Crystal	Symmetry	Theory	Remark	Bulk over shear modulus	Longitudinal sound speed [km/s]	Transverse sound speed [km/s]	Mean sound speed [km/s]	Debye temperature [K]	Minimum lattice thermal conductivity [W/(m K)]
NiLa<sub>3</sub>Si<sub>3</sub>	Imm2	DFT (r2SCAN)	metallic, and in good metals electrons carry most of the heat	2.07	4.53	2.45	2.74	284	0.64
Gd3SiI3	I4132	r2SCAN+rVV10	metallic, and in good metals electrons carry most of the heat	1.49	3.26	1.94	2.15	202	0.40
Ag<sub>2</sub>BaO<sub>2</sub>	I4<sub>1</sub>/amd	DFT (r2SCAN)	-	3.15	3.70	1.75	1.97	222	0.57
hexagonal Dy(OH)3	P63/m	DFT (r2SCAN)	-	2.38	4.76	2.47	2.77	403	1.3
SnPtYb	P-62m	DFT (r2SCAN)	metallic, and in good metals electrons carry most of the heat	3.12	3.40	1.61	1.81	194	0.48
SrVF6	P-1	r2SCAN+U	-	2.21	4.36	2.32	2.59	332	0.93
Zn<sub>17</sub>Ho<sub>2</sub>	R-3m	DFT (r2SCAN)	metallic, and in good metals electrons carry most of the heat	1.52	4.71	2.79	3.09	370	0.93
Ga<sub>2</sub>Rh<sub>3</sub>Sc	P-3m1	DFT (r2SCAN)	metallic, and in good metals electrons carry most of the heat	2.37	5.58	2.90	3.25	398	1.1